According to r2SCAN, the (12-35) surface of Mo4Ru (space group R-3m) has an E_surf of 2.90 J/m².
According to r2SCAN+rVV10, the (001) facet of CuGa₄As₃Te₂ (space group I4̄m2) (remark: may be polar) has an E_surf of 1.18 J/m².